compound, space group, functional, result
LaSbO4, I41/a, SevenNet-l3i5 (machine-learned potential), cell volume 350.4 Å³; number of formula units Z 4
trigonal MgYCu2Ga2, No. 164, r²SCAN, cell volume (6 atoms) 104.1 Å³
hexagonal TaNbN2, No. 174, PBEsol, cell volume 134.9 Å³; number of formula units Z 3
perovskite thulium nickelate, No. 62, PBE+U, cell volume (Z = 4) 213.4 Å³
monoclinic ZnCdAl2As2O2, No. 4, PBEsol0, cell volume 273.8 Å³; number of atoms in the cell 16
orthorhombic Ir2OSe2, No. 60, r2SCAN+rVV10, cell volume 308.0 Å³; number of formula units Z 4
FeAlGaF9, P3m1, PET-OMat-S (machine-learned potential), cell volume 163.5 Å³; number of formula units Z 1
monoclinic Mg4Au6InHg, No. 10, GAM, cell volume (12 atoms) 234.7 Å³
cubic FeIr, No. 221, r²SCAN, cell volume 26.74 Å³; number of formula units Z 1
orthorhombic MgNi2, No. 62, BEEF-vdW, cell volume 156.2 Å³; number of atoms in the cell 12
rhombohedral Li4Bi3SbSe8, No. 166, r2SCAN+rVV10, "cell volume (hexagonal axes, 48 atoms) 1138 Å³; volume per atom 23.70 Å³"
HfTaSe2Te2, P2/m, r2SCAN+D3(BJ), cell volume 156.9 Å³; number of atoms in the cell 6